According to SevenNet-l3i5 (machine-learned potential), tetragonal titanium tritelluride (TiTe3) [P4/mmm, no. 123] has a volume of the conventional unit cell (4 atoms) of 109.5 Å³.
According to HSE, orthorhombic SrLaPt2Ge6 [Amm2, no. 38] has a volume of the conventional unit cell (Z = 2) of 406.5 Å³ and a volume per atom of 20.32 Å³.
At the r²SCAN level, K2AsHF6 [P1] shows a volume of the conventional unit cell of 172.1 Å³ and a number of atoms in the cell of 10.
According to SevenNet-0 (machine-learned potential), cubic perovskite cesium cadmium fluoride [Pm-3m, no. 221] has a volume of the conventional unit cell (Z = 1) of 95.31 Å³.